ScAgSe$_2$ (#12); vdW-DF; cell volume (16 atoms): 414.5 Å³
KAgO (I4/mmm); r2SCAN; cell volume (Z = 8): 527.0 Å³; volume per atom: 21.96 Å³
Au(AsF$_6$)F$_2$ (#2); r²SCAN+D4; cell volume (20 atoms): 279.6 Å³
HfVO$_4$ (#119); PET-OMat-S (machine-learned potential); cell volume (Z = 2): 153.8 Å³
cubic Laves phase LaAl2 (Fd-3m); PBE+D3; cell volume (24 atoms): 519.4 Å³
Ti3Ta2N4 (P-3m1); r2SCAN; cell volume (Z = 1): 96.93 Å³; volume per atom: 10.77 Å³
InBNAs (#8); PBE+D3(BJ); cell volume (8 atoms): 136.6 Å³
PaPd6In (P4/mmm); r2SCAN; cell volume (8 atoms): 133.8 Å³
CaB$_2$C$_2$ (#140); PBEsol; cell volume: 206.8 Å³; number of formula units Z: 4; volume per atom: 10.34 Å³
AgCeCu$_2$ (#194); r2SCAN (remark: doubtful); cell volume (Z = 2): 148.3 Å³; volume per atom: 18.53 Å³
LuHf$_2$Ta$_4$N$_8$ (#63); r2SCAN; cell volume (60 atoms): 676.2 Å³
TaTi$_2$VSi$_4$ (#25); PBEsol; cell volume (8 atoms): 113.8 Å³
orthorhombic perovskite YGaO$_3$; HSE06; cell volume (Z = 4): 219.3 Å³
ZnInGaSnAs$_2$P$_2$ (#113); r²SCAN+rVV10; cell volume: 381.1 Å³; number of atoms in the cell: 16
Ba$_2$GaSbO$_6$ (#225); B3PW91; cell volume: 525.8 Å³; number of atoms in the cell: 40
Nb$_2$RuCo$_3$ (#166); PBEsol; cell volume (hexagonal axes, 18 atoms): 233.0 Å³
Au$_3$Cu$_3$Sn$_2$ (#187); MACE-MPA-0 (machine-learned potential); cell volume: 140.3 Å³; number of formula units Z: 1
PbO (Amm2); PBEsol; cell volume (Z = 6): 282.9 Å³; volume per atom: 23.57 Å³
BaCaZnP$_2$ (#36); LAK; cell volume: 509.2 Å³; number of formula units Z: 4
ZrTi$_2$WC$_4$ (#12); PBEsol; cell volume (Z = 2): 169.6 Å³
SrRhN$_4$ (#69); r2SCAN; cell volume: 673.0 Å³; number of formula units Z: 8; volume per atom: 14.02 Å³
ordered Na$_{0.5}$K$_{1.5}$S (#115); HSE06; cell volume (6 atoms): 189.6 Å³
NaSrAlH$_6$ (#216); HSE06; cell volume: 404.0 Å³; number of formula units Z: 4
InAl$_7$P$_2$As$_6$ (#6); GFN1-xTB (tight binding); cell volume: 352.9 Å³; number of formula units Z: 1